Crystal, Space group, Case, Functional, Remark, Result
Y3ONS2, "C2/m, monoclinic", "substitutional P impurity at the S site, Wyckoff 4i, at 0.36 0 0.53 in direct coordinates", r²SCAN with HSE06 band edges, -, E(3+/2+) - E_VBM 0.51 eV; E_CBM - E(3+/2+) 2.73 eV; E(0/−) - E_VBM 1.18 eV; E_CBM - E(0/−) 2.06 eV
BaTeS3, "Pnma, orthorhombic", substitutional La impurity at the Ba site, HSE06, -, E(+/−) - E_VBM 1.85 eV; E_CBM - E(+/−) 0.83 eV
La2(SeO3)3 (lanthanum selenite), "Pnma, orthorhombic", "O monovacancy, crystallographic site 8d, x/a = 0.07, y/b = 0.04, z/c = 0.85", r²SCAN with HSE06 band edges, further charges may be stable, E(2+/+) - E_VBM 1.39 eV; E_CBM - E(2+/+) 3.67 eV; E(+/0) - E_VBM 2.19 eV; E_CBM - E(+/0) 2.86 eV
Ge(SO3)2, "P21/c, monoclinic", "substitutional C impurity at the O site, Wyck. 4e, frac. coords [0.28, 0.17, 0.97]", HSE06, -, E(+/0) - E_VBM 2.58 eV; E_CBM - E(+/0) 2.49 eV; E(0/−) - E_VBM 4.06 eV; E_CBM - E(0/−) 1.01 eV; E(−/2−) - E_VBM 4.51 eV; E_CBM - E(−/2−) 0.56 eV